Compound	Space group	Functional	Remark	Result
rhombohedral HfNbMnFe₃	R3m	r²SCAN	-	density 9.59 g/cm³; energy above competing phases 33 meV/atom; cohesive energy 5.13 eV/atom; states at Fermi level 0.55 per eV per atom
non-crystalline Al₂O₃-doped HfO₂ (10.5 mol% Al₂O₃)	-	r²SCAN+rVV10	a learned potential made the glass	density 8.680 g/cm³; Young's modulus 160.236 GPa; mean coordination of the cations 6.147; mean bond length 2.071 Å; formation energy -3.646 eV/atom
Fe4CoGa	P4/mmm	r²SCAN	-	density 8.17 g/cm³
rhombohedral Zr₈C₄N	R3̄m	r²SCAN	-	density 6.390 g/cm³; mean distance to the nearest neighbour 2.296 Å; lattice constant a 6.643 Å; lattice constant c 16.15 Å; mean distance from Zr to its 3 nearest neighbours 2.300 Å